Simulation summary

With r²SCAN, we obtain for BRh (Pnma, orthorhombic) an energy above the hull (EAH) of 71 meV per atom, an E_coh of 6.18 eV atom⁻¹, a D(EF) of 0.10 per eV per atom, an unrenormalized Sommerfeld coefficient γ0 of 0.46 mJ/(mol K²) and a ρ_calc of 9.77 g/cm3. With r²SCAN, we obtain for Ba6PdAg5 (Cmmm) an energy above the hull (EAH) of 42 meV per atom, an E_coh of 2.83 eV atom⁻¹, a D(EF) of 0.82 per eV per atom, an unrenormalized Sommerfeld coefficient γ0 of 23.3 mJ/(mol K²) and a ρ_calc of 6.18 g/cm3. Calculations on Ca5Cu3 (P4/mmm, tetragonal) with r²SCAN yield an energy above the hull (EAH) of 88 meV per atom, an E_coh of 2.76 eV atom⁻¹, a D(EF) of 0.80 per eV per atom, an unrenormalized Sommerfeld coefficient γ0 of 15.12 mJ/(mol K²) and a ρ_calc of 3.03 g/cm3. Calculations on Ce4Ge5Si2 (P2/m) with r²SCAN yield an energy above the hull (EAH) of 5 meV per atom, an E_coh of 4.81 eV atom⁻¹, a D(EF) of 0.50 per eV per atom, an unrenormalized Sommerfeld coefficient γ0 of 12.9 mJ/(mol K²) and a ρ_calc of 6.56 g/cm3. Calculations on Al4Ga3La2Zn (P-4m2, tetragonal) with r²SCAN yield an energy above the hull (EAH) of 26 meV per atom, an E_coh of 3.74 eV atom⁻¹, a D(EF) of 0.39 per eV per atom, an unrenormalized Sommerfeld coefficient γ0 of 9.2 mJ/(mol K²) and a ρ_calc of 5.39 g/cm3. With r²SCAN, we obtain for CCo2SiYb2 (Immm, orthorhombic) an energy above the hull (EAH) of 0.0 meV per atom, an E_coh of 4.75 eV atom⁻¹, a D(EF) of 1.28 per eV per atom, an unrenormalized Sommerfeld coefficient γ0 of 18.06 mJ/(mol K²), a ρ_calc of 8.60 g/cm3 and a heat of formation with spin-orbit effects included of -0.470 eV atom⁻¹. Calculations on Ba2Pt4SnAs3 (P-4m2) with r²SCAN yield an energy above the hull (EAH) of 123 meV per atom, an E_coh of 4.67 eV atom⁻¹, a D(EF) of 0.57 per eV per atom, an unrenormalized Sommerfeld coefficient γ0 of 13.4 mJ/(mol K²), a ρ_calc of 10.64 g/cm3 and a heat of formation with spin-orbit effects included of -0.779 eV atom⁻¹. With r²SCAN, we obtain for Cu2La3Rh2Si4 (Immm, orthorhombic) an energy above the hull (EAH) of 76 meV per atom, an E_coh of 5.27 eV atom⁻¹, a D(EF) of 0.62 per eV per atom, an unrenormalized Sommerfeld coefficient γ0 of 15.9 mJ/(mol K²) and a ρ_calc of 6.64 g/cm3. Calculations on D011 Al3Ni with r²SCAN yield an energy above the hull (EAH) of 0.0 meV per atom, an E_coh of 4.27 eV atom⁻¹, a D(EF) of 0.26 per eV per atom, an unrenormalized Sommerfeld coefficient γ0 of 2.48 mJ/(mol K²) and a ρ_calc of 4.05 g/cm3. In the lab, it shows a density of 3.957 g/cm³ (X-ray). Calculations on La2Zn5Ge (Cmcm) with r²SCAN yield an energy above the hull (EAH) of 0.0 meV per atom, an E_coh of 2.92 eV atom⁻¹, a D(EF) of 0.47 per eV per atom, an unrenormalized Sommerfeld coefficient γ0 of 8.96 mJ/(mol K²) and a ρ_calc of 6.88 g/cm3. Calculations on Zr3Ir2PdZnGa2 (Amm2) with r²SCAN yield an energy above the hull (EAH) of 0.0 meV per atom, an E_coh of 5.59 eV atom⁻¹, a D(EF) of 0.44 per eV per atom, an unrenormalized Sommerfeld coefficient γ0 of 9.27 mJ/(mol K²), a ρ_calc of 10.44 g/cm3 and a heat of formation with spin-orbit effects included of -0.854 eV atom⁻¹. Calculations on Ga7Ni5Y (Imm2, orthorhombic) with r²SCAN yield an energy above the hull (EAH) of 42 meV per atom, an E_coh of 4.10 eV atom⁻¹, a D(EF) of 0.35 per eV per atom, an unrenormalized Sommerfeld coefficient γ0 of 10.7 mJ/(mol K²) and a ρ_calc of 8.05 g/cm3.